Calculated properties

| Formula | Space group | Method | Reflectance at 450 nm [%] | Reflectance at 550 nm [%] | Reflectance at 633 nm [%] | Reflectance at 650 nm [%] |
|---|---|---|---|---|---|---|
| NiDyGe | Pnma | r2SCAN | 40 | 43 | 46 | 47 |
| Zr₅Hf₄Mg | P4/mmm | r2SCAN | 53 | 57 | 60 | 61 |
| Ag₄Sc₃Ge₂ | P6̄2m | r2SCAN | 51 | 54 | 49 | 49 |
| NbW2Ir3 | P4/mmm | r2SCAN | 58 | 58 | 56 | 55 |